Computed values

formula  space group  case  theory  remark  result  experiment
ordered BaMg0.25Zn0.75  #123  -  r2SCAN meta-GGA  -  energy width ΔE of the hyperbolic window 0.00 eV; average interband contribution to Im(ε) in the 800–2500 nm range 22  -
wurtzite gallium nitride  #186  complex formed by calcium on the gallium site and carbon on the gallium site  HSE06 hybrid DFT  -  E_bind for C_Ga⁺ + Ca_Ga⁰ → (C_Ga–Ca_Ga)⁺ (positive = bound) 1.86 eV; E_bind for C_Ga⁺ + Ca_Ga⁻ → (C_Ga–Ca_Ga)⁰ (positive = bound) 1.53 eV  -
Cu2GeTe2.267S0.733  #44  random substitutional alloy  r2SCAN+rVV10  -  average volume per atom 24.1 Å³/atom  -
Pd5B  #14  -  r2SCAN meta-GGA  -  NN Pd–B separation 2.03 Å  -
ScIr4Ga3  #123  -  r2SCAN meta-GGA  -  electron occupation of the 3d subshell per scandium atom 1.9; occupied Sc 3d band centre relative to EF -3.37 eV; electron occupation of the 5d subshell per iridium atom 8.1; occupied Ir 5d band centre relative to EF -3.28 eV; electron occupation of the 4s subshell per gallium atom 1.0; occupied Ga 4s band centre relative to EF -8.32 eV  -
Y3Pd2Si3  #63  hole transport  HSE06 with spin–orbit coupling  -  thermopower S with 1e+18 carriers/cm³ at 300 K 3 μV K⁻¹; thermopower S with 1e+19 carriers/cm³ at 300 K 3 μV K⁻¹  -
cadmium hexacyanoosmate(II) (Cd2Os(CN)6)  #162  -  r2SCAN meta-GGA  -  electron effective mass 0.72 m₀  -
Mg8RuGa2  #12  -  r2SCAN meta-GGA  -  stiffness matrix element C44 41.7 GPa; stiffness matrix element C66 26.7 GPa; stiffness matrix element C15 -7.0 GPa; stiffness matrix element C35 8.1 GPa  -
ordered Hf0.5Ti0.5Mo7  #65  -  r2SCAN meta-GGA  -  D(EF) with spin-orbit interaction 0.49 per eV per atom  -
vacancy-ordered double perovskite rubidium hexachlorotitanate  -  -  r2SCAN+rVV10  -  hull distance 0.0 meV per atom; atomisation energy per atom 3.80 eV/atom; volumetric mass density 3.00 g/cm^3  density = 2.92 g/cm³ (298 K)
Y2Cu2O5  #33  -  r2SCAN and HSE06  -  highest polar LO phonon frequency 647 1/cm  -
Zr2V3Fe  #194  -  r2SCAN meta-GGA  -  NN V–Fe separation 2.53 Å; NN Zr–V separation 2.91 Å  -
Cs3Sc2PuTe6  #12  -  r2SCAN+rVV10  -  electron effective mass 12.00 m₀  -
Sr2ZnSnO5  #36  -  r2SCAN meta-GGA  -  hole effective mass along the a axis 1.5 m₀; hole eff. mass (c direction) 3.2 m₀; hole effective mass along [010] 42 m₀  -
Mo2Se3Te  P-6m2  Cl substituting for Te, 1 in 6  rev-vdW-DF2  doubtful  total magnetization of the cell 0.202 μB; largest local spin magnetic moment μ_spin 0.040 μB  -
MgIn2HfO6  #146  -  r2SCAN meta-GGA  -  no 2.034; refractive index for light polarized along the c axis 1.975  -
calcium indium sulfide (CaIn2S4)  #66  -  DFT (PBEsol)  doubtful  electron effective mass 0.27 m₀  -
ScZr4N4  #87  -  r2SCAN meta-GGA  -  Zr quadrupolar coupling magnitude 7.83 MHz; position of the highest-frequency peak in the zirconium NQR spectrum 2.35 MHz; principal component of the electric field gradient at the nitrogen site -0.69 ×10²¹ V/m²; quadrupole asymmetry parameter for nitrogen 0.78; N quadrupolar coupling magnitude 0.341 MHz; position of the highest-frequency peak in the nitrogen NQR spectrum 0.322 MHz  -
ordered Cd0.5Hg0.5Se  #122  -  r2SCAN meta-GGA  -  average volume per atom 29.2 Å³/atom  -
ordered TiGe0.75Si0.25  #11  at T = 600 K  r2SCAN meta-GGA  metallic, and in good metals electrons carry most of the heat; by r2SCAN, their part is 24 W/(m K) at 300 K; the lattice part leaves out scattering by electrons, so may be too high  phononic part of the thermal conductivity for heat flow along the crystallographic a axis 6.4 W/(m K); b-axis lattice thermal conductivity 8.0 W/(m K); LTC along the c-axis 6.2 W/(m K)  -
CoCuSnBi(11-20)  #156  6.1-Å-thick slab  DFT (PBEsol)  -  WF 4.38 eV  -
Ca2MgPt3Al4  #115  -  r2SCAN meta-GGA  -  theoretical VBM–CBM gap 0.00 eV  -
ordered Ga0.75Al0.25As0.5Sb0.5  #35  -  PET-OMAD-S (machine-learned potential)  -  K0 55 GPa  -
chalcopyrite Ga0.5Al0.5N  -  aluminum-site vacancy  r2SCAN with HSE06 band edges  -  no. of unpaired e⁻ (charge -2) 1; no. of unpaired e⁻ (charge -3) 0.00  -
Ni2ScSbO6  #146  -  r2SCAN+U shifted to the HSE06 gap  -  n(0) 2.02; optical dielectric constant 4.07; optical constant n at 589 nm 2.06; optical birefringence (λ → ∞) 0.021; double refraction for 589 nm light 0.022; νd 34  -
rock salt magnesium oxide  -  complex formed by an oxygen-site vacancy and aluminum on the magnesium site  HSE06 hybrid DFT  -  E_bind for Al_Mg⁺ + V_O²⁺ → (Al_Mg–V_O)³⁺ (positive = bound) -0.76 eV; E_bind for Al_Mg⁺ + V_O⁺ → (Al_Mg–V_O)²⁺ (positive = bound) -0.46 eV; E_bind for Al_Mg⁺ + V_O⁰ → (Al_Mg–V_O)⁺ (positive = bound) 0.03 eV  -
PrB3O6  C2/c  -  r2SCAN meta-GGA  -  static relative permittivity 8.2  -
monoclinic XeF4(10-2)/cubic Li2S(110) interface  -  -  r2SCAN+rVV10 with HSE06 band edges  -  valence band lineup (XeF4 measured from Li2S) -1.76 eV; conduction band lineup (XeF4 measured from Li2S) -1.44 eV  -
AgCu2PS4  #31  -  PET-OMat-S (machine-learned potential)  -  average volume per atom 18.8 Å³/atom  -
BaTiTeO6  #149  -  r2SCAN meta-GGA  -  stiffness matrix element C11 209 GPa; stiffness matrix element C12 105 GPa; stiffness matrix element C13 52.2 GPa; stiffness matrix element C33 110 GPa; stiffness matrix element C44 35.2 GPa; stiffness matrix element C15 -17.8 GPa  -
W3Se4S2  P-6m2  S on W's site, site 2h at 1/3 2/3 0.32, in the growth that favours it most  r2SCAN+rVV10 with HSE06 band edges  further charges may be stable; The perfect crystal gains by a distortion that a defect or a carrier set off in another calculation, so it is probably unstable at 0 K, and these numbers are for the undistorted form  formation energy with the Fermi level at midgap 3.70 eV  -
chalcopyrite zinc silicon phosphide  #122  silicon-site vacancy  HSE06 hybrid DFT  further charges may be stable  transition level ε(2+/+) measured from the VBM 0.47 eV; transition level ε(2+/+) measured down from the CBM 1.52 eV; transition level ε(+/0) measured from the VBM 0.77 eV; transition level ε(+/0) measured down from the CBM 1.21 eV; transition level ε(0/3-) measured from the VBM 1.87 eV; transition level ε(0/3-) measured down from the CBM 0.12 eV  -